Computed values

crystal  space group  method  result
GaAlNP  Pmm2  DFT (LDA)  cell volume V (Z = 1) 59.44 Å³
SnNi2Tm6  Immm, No. 71  DFT (PBE)  cell volume V (36 atoms) 874.8 Å³